Computed values

melt-quenched amorphous Zr18.18Al18.18O63.64 (at.%), point defect C_i, mean over sites by hybrid DFT (HSE06) (remark: this method missed its lab check; a learned potential made the glass; often inside a band) → ε_vert(+2→+3) − E_VBM -0.34 eV, Ec − E_vert(+2→+3) 5.63 eV
Ta3 Ti1 W4 in Immm by DFT (r2SCAN) → electronic density of states N(EF) with SO coupling 0.91 per eV per atom, E_coh (SOC) 7.23 eV atom⁻¹
Co3CuAg4 in P4/mmm by WC → total magnetic moment per atom 0.65 μ_B/atom
Co1 Nb4 Pt3 in Pmm2 by DFT (r2SCAN) → calculated band gap with SOC 0.00 eV
KNaTeO3·3H2O in P31c, free carriers (electrons) by r²SCAN + SOC → maximum PF/τ at 300 K 12 ×10¹⁰ W/(m K² s), maximum PF/τ at 600 K 18 ×10¹⁰ W/(m K² s), maximum PF/τ at 900 K 20 ×10¹⁰ W/(m K² s)
K8Br5Cl3 in R-3m by r²SCAN+rVV10 → density of states effective mass for electrons 0.40 m_e, effective conduction band density of states (300 K) 6.5e+18 cm⁻³, CB1–CB2 separation 1.10 eV, hole effective mass 4.6 m_e, mdh* 6.2 m_e, VB effective density of states at 300 K 3.9e+20 cm⁻³
N2 Ti1 V1 in P4/mmm by DFT (r2SCAN) → total magnetic moment per atom 0.00 μ_B/atom
Ba3 Np2 O7 in I4/mmm by DFT (r2SCAN) → K0 109 GPa
Am1 Rb1 Se4 in P4/nbm by r²SCAN+rVV10 → calculated band gap with SOC 0.00 eV
F-43m BeSe(110) on Pnma GdAlO3(001), fit 2 by r²SCAN+rVV10 with HSE06 band edges (remark: 4f levels left out) → valence band offset of the film with respect to the substrate 2.95 eV, conduction band offset of the film with respect to the substrate -0.554 eV
Li2B10H10 in P6422 by DFT (r2SCAN) (remark: signs depend on the cell's orientation) → ionic Pockels tensor component r41^ion 0.03 pm/V
Ti4IrAg in P4/mmm by DFT (r2SCAN) → Vzz(Ag) -6.42 ×10²¹ V/m², asymmetry parameter η of the Ag EFG tensor 0.00